Calculated properties

Within r²SCAN+U, hexagonal NaFeO2 (P63mc, No. 186) is found to have a unit cell volume (8 atoms) of 85.76 Å³. orthorhombic Mn2Fe8C (Pmma, No. 51) was studied in r2SCAN, where its unit cell volume (22 atoms) equals 254.3 Å³ and its volume per atom equals 11.56 Å³. Within SevenNet-l3i5 (machine-learned potential), trigonal Cr2FeCo9N3 (P-3m1, No. 164) is found to have a unit cell volume of 155.0 Å³ and a number of atoms in the cell of 15. Within r2SCAN, monoclinic Au2Ag3In2 (C2/m, No. 12) is found to have a unit cell volume of 262.6 Å³ and a number of atoms in the cell of 14. Ag2HgSiS3Te (Cm) was studied in HSE06, where its unit cell volume (Z = 2) equals 393.5 Å³ and its volume per atom equals 24.59 Å³. Within r2SCAN, tetragonal CuAl2AsSe2 (I-4m2, No. 119) is found to have a unit cell volume (Z = 2) of 264.4 Å³ and a volume per atom of 22.03 Å³. FePdPt (Imm2) was studied in PBE, where its unit cell volume equals 87.24 Å³, its number of formula units Z equals 2 and its volume per atom equals 14.54 Å³. cubic NaCd26Se26I (F-43m, No. 216) was studied in HSEsol, where its unit cell volume (Z = 4) equals 6128 Å³. Within HSEsol, monoclinic GaPSe2S2 (C2, No. 5) is found to have a unit cell volume (Z = 2) of 286.3 Å³. moganite (SiO2) was studied in PBEsol, where its unit cell volume (Z = 12) equals 469.1 Å³. trigonal Fe3Ir4Al (P-3m1, No. 164) was studied in r2SCAN, where its unit cell volume (Z = 3) equals 321.4 Å³. rhombohedral KTiS2 (R3m, No. 160) was studied in PET-OMAD-S (machine-learned potential), where its unit cell volume (hexagonal axes, 12 atoms) equals 237.3 Å³.